Computed values

Task: estimate the PBEsol+DMFT result for TiW7O16 (space group P1).
Answer: electronic heat capacity coefficient 21.79 mJ/(mol K²)

Task: estimate the PBEsol+DMFT result for V4CN3 (space group Cmm2).
Answer: electronic heat capacity coefficient 17.152 mJ/(mol K²)